Simulation summary

crystal & symmetry & functional & DOS(E$_F$) [per eV per atom] \\
\hline
BaPdAs & I4$_1$md & r2SCAN+rVV10 & 0.54 \\
ScPd6Pt & P4/mmm & r²SCAN & 1.00 \\
Y2Fe3Rh & P63/mmc & r²SCAN & 0.62 \\
SrMgAgIn$_2$ & Imm2 & r²SCAN & 0.49 \\
Co$_4$Ga$_3$Ge & P4/mmm & r²SCAN & 0.34 \\
Zr3ZnAl & Cmcm & r²SCAN & 0.61 \\
Sc$_2$NiIrGa$_4$ & Amm2 & r²SCAN & 0.50 \\
Dy$_6$FeSb$_2$ & P$\bar{6}$2m & r2SCAN+rVV10 & 0.76 \\
Y$_6$RhPd$_2$ & P2$_1$/c & r²SCAN & 0.78 \\
3R-calcium digermanide & R$\bar{3}$m & r²SCAN & 0.15 \\
WCrNi$_{14}$ & P4/mmm & r²SCAN & 1.15 \\
La$_2$Te & Cmcm & r2SCAN+rVV10 & 0.87 \\
Pt$_2$AgB & Cmcm & r²SCAN & 0.22 \\
MoMnAs$_2$ & Pmn2$_1$ & r²SCAN & 0.25 \\
Ti$_6$CSb$_2$ & I4/mmm & r²SCAN & 0.64 \\
SrIrPtGe$_2$ & P4/nmm & r²SCAN & 0.37 \\
Hf$_3$RuPd$_2$ & P4/mmm & r²SCAN & 0.56 \\
Y$_6$CO$_2$N$_3$ & C2/m & r²SCAN & 0.13 \\
Pd$_5$AuH$_4$ & C2/m & r²SCAN & 0.23 \\
nickel subsulfide (Ni$_3$S$_2$) & P$\bar{4}$2$_1$m & r²SCAN & 0.67 \\
SrMg$_5$Si$_2$ & Immm & r²SCAN & 0.27 \\
Ag2Zn2Ga & C2/c & r²SCAN & 0.23 \\
SrZn$_6$Ga$_2$ & P4/mmm & r²SCAN & 0.26 \\
TiW$_3$Fe$_8$ & P3m1 & r²SCAN & 0.87 \\